Formula & Symmetry & Theory & Remark & Result \\
\hline
CuNi$_{7}$ & Fm-3m, No. 225 & OFR2 & - & volume of the conventional unit cell 335.2 Å³; number of formula units Z 4 \\
CGeSi$_{3}$ & Cm, No. 8 & SevenNet-l3i5 (machine-learned potential) & doubtful: it relaxed to a cell whose proportions differ from the given one's by over 8% & volume of the conventional unit cell (Z = 4) 333.9 Å³ \\
Ga$_{2}$InN$_{3}$ & Cmc2$_{1}$, No. 36 & PBE+D3 & - & unit cell volume (Z = 4) 312.7 Å³; volume per atom 13.03 Å³ \\
MnRhPtZn & F-43m & r2SCAN meta-GGA & - & cell volume 224.2 Å³; number of formula units Z 4 \\